Calculated properties

| Crystal | Symmetry | Theory | Remark | Lowest plasmon energy for the most conductive or the average polarisation [eV] |
|---|---|---|---|---|
| magnesium cadmium indium telluride Mg4Cd2In2Te | P-3m1 | r2SCAN, for the best-conducting or the mean polarisation | - | 11.63 |
| lutetium cobalt beryllium boride Lu2CoBe2B6 | Cmmm | r2SCAN, for the best-conducting or the mean polarisation | - | 19.90 |
| thallium thorium telluride TlTh2Te6 | Immm | r2SCAN+rVV10, for the best-conducting or the mean polarisation | above a zero of ε1 at 1.98 eV that is too damped to count | 14.02 |
| rubidium rhodium hydride RbRh2H7 | Cmmm | r2SCAN+rVV10, for the best-conducting or the mean polarisation | - | 2.66 |